Calculated properties

Q: What does PET-OMat-S (machine-learned potential) give for TiAgAl$_2$ [P4mm]?
A: The conventional cell volume is 66.57 Å³ and the number of atoms in the cell is 4.

Q: What does r²SCAN give for Pd$_6$Tl$_2$B [Fm$\bar{3}$m]?
A: The volume of the unit cell (Z = 4) is 563.8 Å³ and the volume per atom is 15.66 Å³.